[DFT-PBEsol] SrIrSn (space group P4/nmm, No. 129): elastic constant C33 = 75.66 GPa, elastic constant C44 = 23.32 GPa, Drude plasma energy (mean over directions) = 3.191 eV, Drude plasma energy (in the basal plane) = 3.258 eV, Drude plasma energy (along c) = 3.052 eV, resistivity times mean free path, ρλ (mean over directions) = 21.00 10⁻¹⁶ Ω m²
[r²SCAN+SOC] TiV2Se4 (space group Fdd2, No. 43): orbital moments (spins along a, V) = -0.018 μB, orbital moments (spins along c, V) = -0.014 μB
[r²SCAN+rVV10] Ir2S3 (space group R-3c): magnetic moment = 0.00 μB per atom
[r²SCAN+rVV10] KReBr6 (space group C2/c, No. 15): site moments (Re) = 1.41 μB
[DFT-r2SCAN] orthorhombic ErFeO3: mean spins with what they induce (Fe) = 4.73 μB
[r²SCAN+rVV10 shifted to the HSE06 gap] C16H13BrN4O4S (space group P-1, No. 2): calculated onset above band gap = 0.05 eV, onset of direct absorption at 10 per μm = 2.46 eV, direct absorption at 589 nm = 0.00 per μm, efficiency of an ideal solar cell 0.5 μm thick by direct absorption = 13.0 %
[rVV10] ordered Hf0.5Zr0.5SeTe (space group C2/m, No. 12): formation energy = -1.03 eV per atom
[HSE06+SOC] Bi2WO6 (space group Pca2_1, No. 29), electron carriers: highest power factor over relaxation time (300 K) = 6.0 ×10¹⁰ W/(m K² s), highest power factor over relaxation time (600 K) = 14 ×10¹⁰ W/(m K² s), highest power factor over relaxation time (900 K) = 22 ×10¹⁰ W/(m K² s)
[DFT-r2SCAN] MgZn2TeO6 (space group C2/c, No. 15): isochoric specific heat at 298 K = 0.492 J/(g K)
[the study of a defect (r²SCAN, along one configuration coordinate)] chalcopyrite ZnGeP2 (space group I-42d, No. 122), silicon dopant on a phosphorus site (Si(P)): room-temperature width of the acceptor's emission band = 0.22 eV, defect's Huang-Rhys factor = 4.5
[DFT-r2SCAN] Y3CuSnS7 (space group P63): volume = 21.4 Å³ per atom
[DFT-r2SCAN] ordered Sr0.5Ca0.5O2 (space group C2, No. 5): volume = 13.8 Å³ per atom
[PBE0] NaGaTe2 (space group P-4m2, No. 115): calculated smallest direct gap = 1.858 eV, median energy of the optical transitions = 5.956 eV
[r²SCAN+rVV10] TlLaIn2Cl6 (space group R3, No. 146): nearest neighbours (La–Cl) = 2.79 Å, nearest neighbours (In–Cl) = 2.93 Å, nearest neighbours (Tl–Cl) = 3.10 Å
[DFT (LDA)] MgHfO3 (10-11) surface (space group R-3, No. 148), t_film = 4.4 Å: calculated band gap = 3.92 eV
[r²SCAN+rVV10] Na2PbBiCl8 (space group P2/m, No. 10): volume = 27.6 Å³ per atom
[DFT-r2SCAN] MgYAl4 (space group P-3m1): density of states within about 0.4 eV of the Fermi level = 0.424 states/eV per atom
[r²SCAN+U] AgNi2F6 (space group P42/mnm): electron mass (in the ab plane) = 1.4 m_e
[DFT-HSE06] MgAlNO (space group Pmc2_1, No. 26): formation energy = -2.08 eV per atom
[r²SCAN+rVV10] P2TeSe6 (space group R3, No. 146): energy above hull = 0.0 meV/atom, cohesive energy = 2.94 eV/atom, density = 4.56 g/cm³, formation energy with spin-orbit coupling = -0.070 eV/atom
[DFT-PBEsol] AgPtCuAl5 (space group P4mm), +1.5% uniaxial strain along [001], other dimensions held: density of states within about 0.2 eV of the Fermi level = 0.297 states/eV per atom, energy relative to the unstrained cell = 1.894 meV/atom, uniaxial stress, positive in tension = 2.681 GPa
[r²SCAN+rVV10] Cs2PdI2Br2 (space group Pmm2, No. 25): energy above hull = 54 meV/atom, cohesive energy = 2.94 eV/atom, density = 4.18 g/cm³, formation energy with spin-orbit coupling = -1.232 eV/atom
[HSE06+BSE] NaCaLaF6 (space group P3), -3% biaxial strain in the (0001) plane, other dimensions held (remark: doubtful): binding energy of the lowest direct exciton = 2.456 eV, energy of the lowest bright exciton = 7.558 eV, refractive index at 589 nm with excitons = 1.568
[DFT-r2SCAN] Ac2Mn2O3Se2 (space group I4/mmm, No. 139): energy above hull = 0.0 meV/atom, cohesive energy = 5.54 eV/atom, density = 7.45 g/cm³, formation energy with spin-orbit coupling = -2.528 eV/atom
[r²SCAN+rVV10] BaNiGa (space group C2/m): elastic constant (C46) = 2.8 GPa
[DFT-r2SCAN] Ti4Cr2Ge5 (space group Ibam, No. 72): magnetic moment = 0.00 μB per atom
[DFT-HSE06] ScNbGa (space group P4/nmm, No. 129): lowest optical phonon at the zone centre (negative if imaginary) = 114.2 cm⁻¹
[r²SCAN+rVV10 with HSE06 band edges] Fm-3m CoO(100) on I41/amd HfSiO4(110): valence offset (film less substrate) = 3.18 eV, conduction offset (film less substrate) = -0.50 eV
[DFT-HSE06] Hf3V3Nb2Co4 (space group I4/mmm): density of states within about 0.4 eV of the Fermi level = 0.568 states/eV per atom, spin polarisation near the Fermi level = 1.84 %, largest spin moment on one atom = 1.619 μB
[r²SCAN+D4] Na2CuGaF6 (space group C2/m, No. 12) (remark: without LO-TO splitting): highest zone-center phonon = 569 cm⁻¹
[DFT-HSE06] HfSiO4 (space group I41/amd), Si on Hf's site next to interstitial H: net spin moment (charge +2) = 1 μB, net spin moment (charge +1) = 0 μB, net spin moment (charge -1) = 0 μB
[DFT-r2SCAN] Sc3C4 (space group P4/mcc): shear modulus = 94 GPa, Young's modulus = 231 GPa